DFT results

AgCoS2 [#166] / r²SCAN with spin–orbit coupling (remark: The undoped crystal's own electrons and holes change the coefficient by 10 μV/K or more up to 10¹⁹ per cm³ at 600 K and up to 10²⁰ at 900 K, and the second set's often at heavier doping and lower temperature too. Those values, of which some even have their sign reversed, hang on the gap, and on giving electrons and holes the same relaxation time. r2SCAN usually makes a gap too narrow. HSE06 gives these bands a gap of 1.23 eV) / σ/τ at zero doping and T = 300 K: 6.8e-05 ×10¹⁸ per Ω m s / σ/τ at zero doping and T = 600 K: 0.056 ×10¹⁸ per Ω m s / σ/τ at zero doping and T = 900 K: 0.69 ×10¹⁸ per Ω m s
T2-MgAl2C2, antisite Mg on the Al sublattice / r²SCAN with HSE06 band edges (remark: further charges may be stable) / unpaired-electron count n_unp at a net charge of 0: 1 / unpaired-electron count n_unp at a net charge of -1: 0.00